Computed values

According to r2SCAN with HSE06 band edges, substitutional F on the S site (FS) in AGGS (I-4, #82) has a transition level above valence band (+1/-1) of 1.56 eV and a transition level below conduction band (+1/-1) of 1.51 eV.
At the r2SCAN with HSE06 band edges level, a Sc vacancy (VSc) in Cu2ScGaO4 (copper scandium gallium oxide) (P-3m1, #164) (remark: further charges may be stable) shows a transition level above valence band (-2/-3) of 1.10 eV and a transition level below conduction band (-2/-3) of 1.42 eV.
At the DD-RSH-CAM level, a C vacancy (VC) in C22H8F8 (P-1, #2) (2i Wyckoff site with reduced coordinates (0.37, 0.57, 0.68)) shows a transition level above valence band (0/-1) of 4.09 eV, a transition level below conduction band (0/-1) of 0.79 eV, a transition level above valence band (-1/-2) of 4.42 eV and a transition level below conduction band (-1/-2) of 0.46 eV.
According to HSE, a vacancy–H defect pair (V_O–H_i) in m-hafnia (remark: the atom fills the vacancy) has a transition level above valence band (+3/+1) of 2.26 eV, a transition level below conduction band (+3/+1) of 3.43 eV, a transition level above valence band (+1/-1) of 5.12 eV and a transition level below conduction band (+1/-1) of 0.56 eV.